Calculated properties

Crystal  Space group  Theory  Unit-cell volume (8 atoms) [Å³]  Volume per atom [Å³]
ZrIn3  I4/mmm, #139  PBEsol  174.5  21.81